Computed values

crystal; space group; theory; result
RuNi₂Si₆; Immm; DFT-PBEsol; "cell volume 243.7 Å³; number of formula units Z 2"
MgF₂; P3̄1m; DFT (r2SCAN); "cell volume 96.03 Å³; number of formula units Z 3; volume per atom 10.67 Å³"